Calculated properties

Calculations on tetragonal Sc<sub>3</sub>Ni<sub>2</sub>Ga intermetallic (P4/mmm) with DFT-r2SCAN yield a mean interband ε2 from 800 to 2500 nm of 23.

Calculations on La2Al2Se (R-3m) with r2SCAN+rVV10 yield a mean interband ε2 from 800 to 2500 nm of 23.

With DFT-r2SCAN, we obtain for orthorhombic LaAu<sub>2</sub>Al<sub>5</sub> intermetallic (Immm) a mean interband ε2 from 800 to 2500 nm of 35.

Calculations on Zr2IrIn (P4/mmm) with DFT-r2SCAN yield a mean interband ε2 from 800 to 2500 nm of 33.

With DFT-r2SCAN, we obtain for V4Mn3Ir (Pmmm) a mean interband ε2 from 800 to 2500 nm of 35.

With r2SCAN+rVV10, we obtain for tetragonal Cu<sub>3</sub>SbTe<sub>4</sub> (I-42m) a mean interband ε2 from 800 to 2500 nm of 12.

Calculations on monoclinic ordered Y<sub>3</sub>SbTe<sub>1.5</sub>S<sub>0.5</sub> (C2/m) with r2SCAN+rVV10 yield a mean interband ε2 from 800 to 2500 nm of 20.

Calculations on tetragonal Mo<sub>2</sub>Co intermetallic (I4/mcm) with DFT-r2SCAN yield a mean interband ε2 from 800 to 2500 nm of 54.

Calculations on orthorhombic magnesium silicide MgSi (Pnma) with DFT-r2SCAN yield a mean interband ε2 from 800 to 2500 nm of 15.

Calculations on Hf2Zn2In (Cmmm) with DFT-r2SCAN yield a mean interband ε2 from 800 to 2500 nm of 28.

Calculations on tetragonal Pd<sub>3</sub>Pt<sub>2</sub>Ag intermetallic (P4/mmm) with DFT-r2SCAN yield a mean interband ε2 from 800 to 2500 nm of 56.

Calculations on TiVIn2 (P4/mmm) with DFT-r2SCAN yield a mean interband ε2 from 800 to 2500 nm of 25.